Calculated properties

cubic Ba2EuReO6 (110) (Fm-3m, no. 225), 2 O termination above Ba2EuReO2 by r2SCAN -> local magnetic moment of the topmost Eu atoms 6.37 μB, local magnetic moment of the topmost Re atoms 0.32 μB
tetragonal NiPt (001) (I4_1/amd, no. 141), NiPt termination above NiPt by r2SCAN -> local magnetic moment of the topmost Pt atoms 0.43 μB, local magnetic moment of the topmost Ni atoms 1.02 μB